Q: What does DFT (r2SCAN) give for Rh4Ir3Cu (space group C2/m)?
A: The plasma frequency is 4.27 eV, the rms Fermi velocity is 3.60 ×10⁵ m/s, the resistivity times mean free path is 10.6 ×10⁻¹⁶ Ω m², the lowest plasma frequency is 4.18 eV, the highest plasma frequency is 4.39 eV and the resistivity times mean free path along best axis is 10.1 ×10⁻¹⁶ Ω m².

Task: estimate the DFT (r2SCAN) result for a (211)-oriented surface of Nb2B (space group I4/mcm, no. 140).
Answer: surface energy 2.87 J/m²

Q: What does DFT (r2SCAN) give for La2ScIr4Si3 (space group P-4m2, no. 115) (remark: metallic, and in good metals electrons carry most of the heat)?
A: The bulk over shear modulus is 2.52, the longitudinal sound speed is 4.80 km/s, the transverse sound speed is 2.44 km/s, the mean sound speed is 2.74 km/s, the Debye temperature is 309 K and the minimum lattice thermal conductivity is 0.77 W/(m K).

Task: estimate the PET-OMat-S (machine-learned potential) result for Fe6NiGe (space group P4/mmm, no. 123) (remark: doubtful: it relaxed to a cell whose proportions differ from the given one's by over 8%; without LO-TO splitting).
Answer: highest zone-center phonon 295 cm⁻¹

Q: What does DFT (r2SCAN) give for TlRuO4 (space group P2, no. 3)?
A: The magnetic moment is 0.07 μB per atom.

Task: estimate the r2SCAN+rVV10 result for amorphous Hf37La31Al25Ta7 oxide (remark: a learned potential made the glass; this method failed its lab check; its conductivities tend to be low).
Answer: Allen-Feldman thermal conductivity at 300 K 0.744 W/(m K) and thermal diffusivity at 300 K 0.322 mm²/s

Task: estimate the DFT (r2SCAN) result for Y3Ni2In3 (space group P-62m).
Answer: plasma frequency 3.58 eV, rms Fermi velocity 4.12 ×10⁵ m/s, resistivity times mean free path 17.6 ×10⁻¹⁶ Ω m², lowest plasma frequency 2.66 eV, highest plasma frequency 4.92 eV and resistivity times mean free path along best axis 9.39 ×10⁻¹⁶ Ω m²

Q: What does DFT (r2SCAN) give for Y12Co6Al (space group Im-3, no. 204)?
A: The electrons per atom (filled shells, Y 4d) is 2.1, the band centre from the Fermi level (filled shells, Y 4d) is -1.44 eV, the electrons per atom (filled shells, Co 3d) is 7.9, the band centre from the Fermi level (filled shells, Co 3d) is -1.80 eV, the electrons per atom (filled shells, Al 3p) is 2.7 and the band centre from the Fermi level (filled shells, Al 3p) is -1.29 eV.

Task: estimate the DFT (r2SCAN) result for Cr3TaS8 (space group R-3m, no. 166).
Answer: shear modulus 25.7 GPa, Young's modulus 66.1 GPa, Poisson ratio 0.29, density 4.34 g/cm³, hydrostatic bulk modulus 51.2 GPa and universal anisotropy index 0.18

Q: What does DFT (r2SCAN) give for YB2C (space group Pbam)?
A: The states at the Fermi level is 0.20 per eV per atom.

Q: What does r2SCAN+rVV10 give for Ag2HgSnTe4 (space group I-42m)?
A: The field gradient Vzz (Ag) is -1.59 ×10²¹ V/m², the field gradient's asymmetry (Ag) is 0.00, the field gradient Vzz (Sn) is 0.11 ×10²¹ V/m², the field gradient's asymmetry (Sn) is 0.00, the field gradient Vzz (Te) is 39.6 ×10²¹ V/m² and the field gradient's asymmetry (Te) is 0.72.

Q: What does r2SCAN+rVV10 give for a (111)-oriented surface of rock salt SnSb (Sb-terminated, with Sn beneath)?
A: The work function is 5.08 eV.